DFT results

* monoclinic Al$_2$Tl$_2$Se$_3$Te [Pm, monoclinic]: rev-vdW-DF2 cell volume 234.9 Å³, number of formula units Z 1
* tetragonal Sn$_2$Pb$_3$SeTe$_4$ [I4mm, tetragonal]: r²SCAN conventional cell volume 660.9 Å³, number of atoms in the cell 20
* spinel zinc chromite: r²SCAN cell volume (Z = 8) 575.1 Å³
* trigonal W$_2$HfS$_8$ [P$\bar{3}$m1, trigonal]: LDA unit cell volume 257.2 Å³, number of formula units Z 1, volume per atom 23.38 Å³
* Sm3MgC [No. 221]: r²SCAN cell volume 133.5 Å³, number of formula units Z 1
* orthorhombic PbIr [Cmcm, orthorhombic]: LDA unit-cell volume 161.6 Å³, number of formula units Z 4
* rhombohedral Mn$_2$Co$_3$S$_2$ [R$\bar{3}$m, rhombohedral]: PET-OMat-S (machine-learned potential) volume of the conventional unit cell (hexagonal axes, Z = 3) 289.4 Å³
* rock-salt SiC [Fm-3m]: LDA volume of the conventional unit cell (Z = 4) 64.87 Å³, volume per atom 8.108 Å³
* monoclinic ZrHfN$_2$ [C2/m, monoclinic]: WC unit cell volume 187.5 Å³, number of atoms in the cell 16, volume per atom 11.72 Å³
* NiAuO2(NO3) [P63/m]: r²SCAN+rVV10 cell volume (48 atoms) 614.9 Å³, volume per atom 12.81 Å³
* rhombohedral W$_5$Ta$_2$ [R$\bar{3}$m, rhombohedral]: r²SCAN cell volume (hexagonal axes, 21 atoms) 344.2 Å³, volume per atom 16.39 Å³
* LuScS2F2 [Imma]: SevenNet-0+D3(BJ) (machine-learned potential) cell volume 344.3 Å³, number of formula units Z 4
* tetragonal InAg$_{16}$B$_{15}$Se$_{32}$ [I$\bar{4}$, tetragonal]: r²SCANh cell volume (128 atoms) 2495 Å³
* monoclinic Cs$_2$GeBrCl$_3$ [Cm, monoclinic]: r²SCAN+rVV10 cell volume (Z = 2) 490.7 Å³
* trigonal WSiC$_2$ [P3m1, trigonal]: PBEsol unit cell volume (8 atoms) 91.14 Å³
* TlAuO2 [Cmcm]: vdW-DF-cx cell volume (16 atoms) 345.8 Å³
* monoclinic TiHf$_2$O$_6$ [P2$_1$/c, monoclinic]: r²SCAN unit cell volume 399.6 Å³, number of formula units Z 4, volume per atom 11.10 Å³
* Cd3STeSe [No. 8]: PBEsol volume of the unit cell 691.7 Å³, number of formula units Z 4
* tetragonal VCu$_2$LiSe$_4$ [P$\bar{4}$2m, tetragonal]: r²SCAN volume of the unit cell (Z = 1) 178.7 Å³
* cubic ruthenium tetroxide: r²SCAN+rVV10 unit cell volume 573.6 Å³, number of atoms in the cell 40
* tetragonal PbRhY [P4/nmm, tetragonal]: r²SCAN unit cell volume (Z = 2) 139.3 Å³
* monoclinic PtNi$_5$B$_6$ [Cm, monoclinic]: r²SCAN volume of the conventional unit cell 220.7 Å³, number of formula units Z 2
* rock salt rubidium fluoride: r²SCAN+D3 unit cell volume (8 atoms) 175.9 Å³
* hexagonal AuNaTe [P6$_3$/mmc, hexagonal]: HSEsol volume of the unit cell (Z = 2) 155.4 Å³
* trigonal ZrSc$_2$N$_3$ [P$\bar{3}$m1, trigonal]: r²SCAN unit-cell volume (Z = 1) 69.56 Å³
* tetragonal Ni$_3$Co$_3$FeMn [P4mm, tetragonal]: AM05 cell volume 83.92 Å³, number of formula units Z 1, volume per atom 10.49 Å³
* trigonal CMo$_2$ [P$\bar{3}$m1, trigonal]: mBEEF unit cell volume 36.89 Å³, number of formula units Z 1
* HfSe2 [Fddd]: PBE0 volume of the unit cell 1887 Å³, number of atoms in the cell 72, volume per atom 26.21 Å³
* tetragonal PbMnSr [P4/nmm, tetragonal]: PBEsol (remark: not the ground state) unit-cell volume 167.0 Å³, number of atoms in the cell 6
* hexagonal CuPd$_2$Co [P$\bar{6}$m2, hexagonal]: r²SCAN cell volume 53.32 Å³, number of formula units Z 1, volume per atom 13.33 Å³
* tetragonal Al$_3$RhRu$_2$ [P4/mmm, tetragonal]: PET-OMAD-S (machine-learned potential) conventional cell volume 78.72 Å³, number of formula units Z 1
* rhombohedral KFeO$_2$ (potassium ferrite) [R3, rhombohedral]: r²SCAN+U unit cell volume (hexagonal axes) 654.5 Å³, number of formula units Z 9